Calculated properties

Crystal; Space group; Case; measured; Method; Remark; Result
Ba2ZnN2; I4/mmm; -; -; r2SCAN shifted to the HSE06 gap; -; "computed optical absorption onset relative to E_g 0.30 eV; ideal solar cell efficiency for a 0.5 μm thick absorber with direct absorption only 23.8 %"
SbSiSe3; R-3; (10-17) surface, ending in Se over Se (out of SiSe), Si (out of SiSe), SbSe and Se, from the bulk band edges; -; r2SCAN+rVV10; -; conduction band minimum below the vacuum level 4.36 eV
VS; P63/mmc; 600 K; -; r²SCAN; -; "median free path of the heat carriers 29 nm; median group velocity v_g of the heat carriers 3.6 km/s; median lifetime of heat-carrying phonons 7.1 ps"
cubic gallium phosphide (110) on top of tetragonal copper gallium diselenide (110); -; -; -; r2SCAN+rVV10; this method missed its lab check; conduction band step from CuGaSe2 to GaP 0.70 eV
Zr2Ni2AlSb; I-42d; -; -; r²SCAN; -; low-frequency dielectric constant 26.0
TmMnGe; P-62m; -; -; r²SCAN; -; "V_zz(Mn) -2.51 ×10²¹ V/m²; quadrupole asymmetry parameter for manganese 0.07; magnitude of e²qQ/h at the Mn site 20.1 MHz; highest nuclear quadrupole resonance frequency of manganese 6.01 MHz"
NbIrGe; Pnma; -; -; r²SCAN; -; "Nb 4d projected DOS at the Fermi level (states/eV per Nb atom) 0.34; Ir 5d projected DOS at the Fermi level (states/eV per Ir atom) 0.19; Ge 4s projected DOS at the Fermi level (states/eV per Ge atom) 0.004; Ge 4p projected DOS at the Fermi level (states/eV per Ge atom) 0.034"
Y5MgAg4; P4/mmm; -; -; r²SCAN; -; "reflectivity for light of wavelength 450 nm 41 %; reflectivity for light of wavelength 550 nm 46 %; reflectivity for light of wavelength 633 nm 51 %; reflectivity for light of wavelength 650 nm 52 %"
LaIrSbO6; P312; -; -; r²SCAN; -; "E_hull 61 meV/atom; E_coh per atom 5.38 eV/atom; calculated density 7.25 g/cm3; SOC-corrected formation energy -1.986 eV/atom"
columbite TiO2; -; -; "TiO2 (phase not stated): refractive index 2.9 (at 488 nm, 298 K); TiO2 (rutile, P42/mnm): size of the birefringence 0.287 (mean value)"; r2SCANh, of the electrons alone, at long wavelengths; -; "refractive index anisotropy (Δn) 0.217; index of refraction (n) 2.485"
corundum-type In2S3; -; -; In2S3 (I41/amd): formation enthalpy -355.8 kJ/mol (298 K); r2SCAN+rVV10; -; heat of formation -0.77 eV/atom
MgZnAlO2(BO3); P2/m; -; -; r²SCAN; -; "calculated density 4.23 g/cm3; energy above the convex hull of competing phases 44 meV/atom; E_coh per atom 5.71 eV/atom"